First-principles data

orthorhombic STe (space group P2_12_12_1) was studied in HSE06, where its theoretical smallest direct band-gap energy Eg,dir equals 1.68 eV, its theoretical Eg^SOC equals 1.38 eV and its theoretical direct gap Eg,dir with spin-orbit coupling included equals 1.56 eV.